Simulation summary

| Compound | Symmetry | Functional | Result |
|---|---|---|---|
| In2HfO5 | Pnma | DFT (r2SCAN) | electron effective mass along a 0.27 m_e; electron m* (∥ b) 0.28 m_e; electron effective mass along the c axis 0.29 m_e |
| GdTa3O9 | No. 62 | DFT (r2SCAN) | electron m* (∥ b) 0.56 m_e; electron effective mass along the c axis 4.5 m_e; electron effective mass along a 12 m_e |
| In3CrO6 | No. 148 | r2SCAN+U | effective mass of conduction electrons within the a–b plane 0.28 m_e; electron effective mass along the c axis 0.29 m_e |
| Cs2Ge3Br8 | C2/m | r2SCAN+rVV10 | electron m* (∥ b) 0.38 m_e; electron effective mass along the c axis 0.63 m_e; conduction-band effective mass along the bc-plane normal 3.2 m_e |